Calculated properties

* Cs2USBr5 [I4mm]: r²SCAN+U energy above the convex hull 65 meV atom⁻¹, ρ_calc 4.57 g/cm^3
* TiNiAg intermetallic [I4mm]: BLYP theoretical band gap 0.00 eV
* cubic Hf3N4, Li interstitial defect: HSE06 (0/+) donor level above the valence band 1.95 eV, (0/+) donor level below the conduction band 0.00 eV
* cubic BaSnO3(100) deposited on InSe(0001) (P63/mmc): r²SCAN+rVV10 work per unit area to separate the interface into two free surfaces 0.36 J/m2, shortest interatomic distance across the interface 3.09 angstrom, interface dipole 0.39 eV
* InAl5As3Bi3 [P3m1], on the lattice of InAl5As3Sb3: HSE06 theoretical smallest valence-to-conduction band gap at the same k-point 0.391 eV
* BaLa2PbO6 (barium lanthanum lead oxide) [R-3]: HSE06+BSE (remark: doubtful) binding energy of the lowest zero-momentum exciton 1.022 eV, lowest dipole-allowed exciton energy 3.709 eV, strong optical absorption onset E_onset at 10 μm⁻¹ 3.576 eV, reflectance R at λ = 589 nm 12.71 %, refractive index at 589 nm 2.108
* CsDyZnTe3 (cesium dysprosium zinc telluride) [Cmcm]: r²SCAN+rVV10 mh* along a 0.18 mₑ, hole effective mass along c 1.3 mₑ, mh* (∥ b) 2.4 mₑ
* KFeMo2O8 (potassium iron molybdenum oxide) [P-3m1], (10-10)-oriented surface, 4.9 Å film: r²SCAN+rVV10 VBM depth below vacuum 5.70 eV